## Sc6ReO12 (R-3)
r²SCAN shifted to the HSE06 gap results
theoretical onset energy in excess of the band gap Eg: 0.04 eV
direct absorption edge (α = 10 μm⁻¹): 4.06 eV
direct optical absorption coefficient α at λ = 589 nm: 0.016 per μm
ideal solar conversion efficiency of a 0.5 micron thick PV cell without phonon-assisted absorption: 7.1 %

## Ti2PdPtSn2 (Pm, #6)
r²SCAN shifted to the HSE06 gap results
theoretical onset energy in excess of the band gap Eg: 0.60 eV
direct absorption edge (α = 10 μm⁻¹): 1.72 eV
direct optical absorption coefficient α at λ = 589 nm: 86 per μm
ideal solar conversion efficiency of a 0.5 micron thick PV cell without phonon-assisted absorption: 18.1 %

## K2Hg2Te2Se (C2/m, #12)
r²SCAN+rVV10 shifted to the HSE06 gap results
theoretical onset energy in excess of the band gap Eg: 0.25 eV
direct absorption edge (α = 10 μm⁻¹): 1.73 eV
direct optical absorption coefficient α at λ = 589 nm: 14 per μm
ideal solar conversion efficiency of a 0.5 micron thick PV cell without phonon-assisted absorption: 25.3 %

## Fe(NH3)2C2O4 (C2/c, #15)
r²SCAN+U+rVV10 shifted to the HSE06 gap results
theoretical onset energy in excess of the band gap Eg: 0.00 eV
direct absorption edge (α = 10 μm⁻¹): 5.79 eV
direct optical absorption coefficient α at λ = 589 nm: 0.00 per μm
ideal solar conversion efficiency of a 0.5 micron thick PV cell without phonon-assisted absorption: 6.1 %

## Cs2MgNp2S6 (C2/m, #12)
r²SCAN+rVV10 shifted to the HSE06 gap results
theoretical onset energy in excess of the band gap Eg: 0.00 eV
direct absorption edge (α = 10 μm⁻¹): 3.80 eV
direct optical absorption coefficient α at λ = 589 nm: 0.00 per μm
ideal solar conversion efficiency of a 0.5 micron thick PV cell without phonon-assisted absorption: 10.8 %

## Na4ErY3Se8 (R-3m, #166)
r²SCAN+rVV10 shifted to the HSE06 gap results
remark: 4f levels left out
theoretical onset energy in excess of the band gap Eg: 0.97 eV
direct absorption edge (α = 10 μm⁻¹): 3.70 eV
direct optical absorption coefficient α at λ = 589 nm: 0.00 per μm
ideal solar conversion efficiency of a 0.5 micron thick PV cell without phonon-assisted absorption: 0.6 %

## In2S3 (Cc, #9)
r²SCAN+rVV10 shifted to the HSE06 gap results
theoretical onset energy in excess of the band gap Eg: 0.13 eV
direct absorption edge (α = 10 μm⁻¹): 3.36 eV
direct optical absorption coefficient α at λ = 589 nm: 0.00 per μm
ideal solar conversion efficiency of a 0.5 micron thick PV cell without phonon-assisted absorption: 16.7 %

## K3Pm2SmTe6 (C2/m, #12)
r²SCAN+rVV10 shifted to the HSE06 gap results
remark: 4f levels left out
theoretical onset energy in excess of the band gap Eg: 0.83 eV
direct absorption edge (α = 10 μm⁻¹): 2.81 eV
direct optical absorption coefficient α at λ = 589 nm: 0.00 per μm
ideal solar conversion efficiency of a 0.5 micron thick PV cell without phonon-assisted absorption: 5.8 %

## SrPuO2(SeO3)2 (P-1, #2)
r²SCAN shifted to the HSE06 gap results
theoretical onset energy in excess of the band gap Eg: 0.09 eV
direct absorption edge (α = 10 μm⁻¹): 3.78 eV
direct optical absorption coefficient α at λ = 589 nm: 0.00 per μm
ideal solar conversion efficiency of a 0.5 micron thick PV cell without phonon-assisted absorption: 9.1 %

## Cu2MgGeTe4 (I-42m, #121)
r²SCAN+rVV10 shifted to the HSE06 gap results
theoretical onset energy in excess of the band gap Eg: 0.10 eV
direct absorption edge (α = 10 μm⁻¹): 1.53 eV
direct optical absorption coefficient α at λ = 589 nm: 29 per μm
ideal solar conversion efficiency of a 0.5 micron thick PV cell without phonon-assisted absorption: 26.5 %

## TlBa2LaO5 (Cmc21)
r²SCAN shifted to the HSE06 gap results
theoretical onset energy in excess of the band gap Eg: 0.28 eV
direct absorption edge (α = 10 μm⁻¹): 3.30 eV
direct optical absorption coefficient α at λ = 589 nm: 0.00 per μm
ideal solar conversion efficiency of a 0.5 micron thick PV cell without phonon-assisted absorption: 10.8 %

## PbYCuSe3 (Cmcm)
r²SCAN shifted to the HSE06 gap+SOC results
theoretical onset energy in excess of the band gap Eg: 0.27 eV
direct absorption edge (α = 10 μm⁻¹): 2.24 eV
direct optical absorption coefficient α at λ = 589 nm: 4.2 per μm
ideal solar conversion efficiency of a 0.5 micron thick PV cell without phonon-assisted absorption: 19.2 %